First-principles data

r2SCAN meta-GGA gives SrYMg4 in No. 216 a mean Bader charge (Sr) of 1.17 e, a mean Bader charge (Y) of 1.00 e and a mean Bader charge (Mg) of -0.54 e.
r2SCAN meta-GGA predicts that CrRu5 in No. 8 has a mean Bader charge (Cr) of 0.80 e and a mean Bader charge (Ru) of -0.16 e.
r²SCAN+rVV10 gives CsPbSeF in No. 166 a mean Bader charge (Cs) of 0.86 e, a mean Bader charge (Pb) of 0.98 e, a mean Bader charge (Se) of -0.98 e and a mean Bader charge (F) of -0.86 e.
r2SCAN meta-GGA gives BaSrAg in No. 61 a mean Bader charge (Ba) of 0.93 e, a mean Bader charge (Sr) of 1.04 e and a mean Bader charge (Ag) of -1.97 e.
r2SCAN meta-GGA gives Mg2Nb2Ir3 in No. 166 a mean Bader charge (Mg) of 1.55 e, a mean Bader charge (Nb) of 1.44 e and a mean Bader charge (Ir) of -1.99 e.
r²SCAN+rVV10 gives Cs3SrCd2Cl9 in No. 164 a mean Bader charge (Cs) of 0.88 e, a mean Bader charge (Sr) of 1.60 e, a mean Bader charge (Cd) of 1.24 e and a mean Bader charge (Cl) of -0.75 e.
r²SCAN+rVV10 predicts that C15H10Cl3HgN3O in No. 2 has a mean Bader charge (Hg) of 0.90 e, a mean Bader charge (C) of 0.28 e, a mean Bader charge (O) of -1.23 e, a mean Bader charge (N) of -1.31 e, a mean Bader charge (H) of 0.13 e and a mean Bader charge (Cl) of -0.41 e.
r2SCAN meta-GGA gives ScInO3 in No. 62 a mean Bader charge (Sc) of 2.09 e, a mean Bader charge (In) of 1.96 e and a mean Bader charge (O) of -1.35 e.
r2SCAN meta-GGA gives Ca2ScRh5Ge2 in No. 127 a mean Bader charge (Ca) of 1.36 e, a mean Bader charge (Sc) of 1.58 e, a mean Bader charge (Rh) of -0.93 e and a mean Bader charge (Ge) of 0.18 e.
r2SCAN meta-GGA predicts that SrScIrO6 in P312 has a mean Bader charge (Sr) of 1.70 e, a mean Bader charge (Sc) of 2.10 e, a mean Bader charge (Ir) of 2.45 e and a mean Bader charge (O) of -1.04 e.
r²SCAN+U+rVV10 gives Sr3LaBi4Cu2O12 in P1 a mean Bader charge (Sr) of 1.61 e, a mean Bader charge (La) of 2.12 e, a mean Bader charge (Bi) of 1.56 e, a mean Bader charge (Cu) of 1.14 e and a mean Bader charge (O) of -1.29 e.
r2SCAN meta-GGA predicts that AcInIO6 in No. 149 has a mean Bader charge (In) of 1.98 e, a mean Bader charge (Ac) of 2.42 e, a mean Bader charge (I) of 2.98 e and a mean Bader charge (O) of -1.23 e.